DFT (r2SCAN) predicts that Li<sub>6</sub>PdZn<sub>2</sub> (space group R-3m) has a unit cell volume (hexagonal axes) of 397.4 Å³ and a number of formula units Z of 3.
DFT (r2SCAN) predicts that BaZn<sub>2</sub>O<sub>3</sub> (space group Immm) has a unit cell volume (Z = 2) of 159.7 Å³.
MACE-MPA-0 (machine-learned potential) predicts that HfTiGe2 (space group Amm2) (remark: doubtful) has a unit cell volume (8 atoms) of 139.5 Å³ and a volume per atom of 17.44 Å³.
hybrid DFT (HSE06) predicts that AlNi<sub>3</sub>Pt<sub>4</sub> (space group I4/mmm) has a unit cell volume (16 atoms) of 218.3 Å³ and a volume per atom of 13.64 Å³.
SevenNet-l3i5 (machine-learned potential) predicts that Ir<sub>6</sub>Zn<sub>3</sub>Al<sub>2</sub>Ga (space group Immm) has a unit cell volume (24 atoms) of 334.1 Å³.
MS-B86bl predicts that Nb<sub>2</sub>CuC (space group P6<sub>3</sub>/mmc) has a unit cell volume (8 atoms) of 111.2 Å³ and a volume per atom of 13.91 Å³.
DFT (PBE) predicts that Sr<sub>2</sub>TiMoTe<sub>6</sub> (space group P-3m1) has a unit cell volume of 310.8 Å³, a number of formula units Z of 1 and a volume per atom of 31.08 Å³.
DFT (PBE) gives K<sub>2</sub>NiF<sub>6</sub> (space group Fm-3m) a unit cell volume of 564.5 Å³, a number of formula units Z of 4 and a volume per atom of 15.68 Å³.
r2SCANh predicts that chalcopyrite MgSiP<sub>2</sub> (space group I-42d) has a unit cell volume of 332.2 Å³ and a number of atoms in the cell of 16.
PBE+D3 gives GdAl2 (space group Fd-3m) a unit cell volume (24 atoms) of 475.0 Å³ and a volume per atom of 19.79 Å³.
DFT (r2SCAN) predicts that Cu2IrGa (space group P4/mmm) has a unit cell volume (4 atoms) of 51.19 Å³ and a volume per atom of 12.80 Å³.
r2SCAN+rVV10 predicts that NaPb<sub>6</sub>Sn (space group P4/mmm) has a unit cell volume (8 atoms) of 233.7 Å³ and a volume per atom of 29.21 Å³.
PET-MAD-S 1.6 (machine-learned potential) gives Cr<sub>2</sub>Co (space group Fd-3m) a unit cell volume (24 atoms) of 267.2 Å³ and a volume per atom of 11.13 Å³.
DFT (r2SCAN) gives MgTiN<sub>2</sub> (space group R-3m) a unit cell volume (hexagonal axes, 12 atoms) of 117.0 Å³.
WC predicts that AlGaN<sub>2</sub> (space group P4/mmm) has a unit cell volume of 35.75 Å³ and a number of formula units Z of 1.
DFT (r2SCAN) predicts that Hf<sub>2</sub>Au<sub>8</sub>Zn (space group Immm) has a unit cell volume of 396.5 Å³, a number of formula units Z of 2 and a volume per atom of 18.02 Å³.
mBEEF predicts that Na<sub>2</sub>TeO<sub>4</sub> (space group I4/mmm) has a unit cell volume of 179.6 Å³ and a number of atoms in the cell of 14.
DFT (r2SCAN) predicts that MgCd5S4Te2 (space group P3m1) has a unit cell volume (12 atoms) of 337.8 Å³ and a volume per atom of 28.15 Å³.
DFT (PBEsol) gives Hf<sub>2</sub>Zr<sub>2</sub>S<sub>3</sub>O<sub>3</sub> (space group Cm) a unit cell volume (20 atoms) of 310.4 Å³ and a volume per atom of 15.52 Å³.
DFT (r2SCAN) gives Fe<sub>3</sub>Se<sub>4</sub> (space group Pmm2) a unit cell volume of 169.0 Å³ and a number of formula units Z of 1.
DFT (r2SCAN) gives LiCu<sub>2</sub>F<sub>4</sub> (space group Fd-3m) a unit cell volume of 631.2 Å³ and a number of atoms in the cell of 56.
DFT (PBEsol) predicts that W2B3 (space group Cmcm) has a unit cell volume of 186.2 Å³ and a number of formula units Z of 4.
DFT (r2SCAN) predicts that Pd<sub>5</sub>AlSi (space group P4/mmm) has a unit cell volume (Z = 1) of 103.7 Å³ and a volume per atom of 14.82 Å³.
MACE-MPA-0 (machine-learned potential) gives Co2Si (space group Fm-3m) a unit cell volume of 148.0 Å³ and a number of formula units Z of 4.
r2SCAN+SOC gives Ti<sub>5</sub>Ge (space group Cmmm) a unit cell volume of 197.3 Å³ and a number of atoms in the cell of 12.
rev-vdW-DF2 gives GeBi<sub>2</sub>Sb<sub>2</sub>Te<sub>7</sub> (space group P3m1) a unit cell volume of 389.8 Å³ and a number of atoms in the cell of 12.
HSE03+SOC gives CoAgSn<sub>2</sub> (space group P-3m1) a unit cell volume (4 atoms) of 78.60 Å³.
r2SCAN+rVV10 gives KLi<sub>3</sub>S<sub>2</sub> (space group P-3m1) a unit cell volume of 107.5 Å³ and a number of atoms in the cell of 6.
DFT (r2SCAN) predicts that K<sub>2</sub>B<sub>4</sub>O<sub>7</sub> (space group P-1) has a unit cell volume of 620.9 Å³ and a number of atoms in the cell of 52.
r2SCAN+D3(BJ) gives HfSnPtS<sub>2</sub>Se<sub>4</sub> (space group Cm) a unit cell volume (Z = 2) of 420.4 Å³.
vdW-DF gives 6R-CaSi<sub>2</sub> (space group R-3m) a unit cell volume (hexagonal axes, 18 atoms) of 410.2 Å³.
hybrid DFT (HSE06) predicts that LiBrF<sub>2</sub> (space group R-3m) has a unit cell volume (hexagonal axes) of 184.1 Å³, a number of atoms in the cell of 12 and a volume per atom of 15.34 Å³.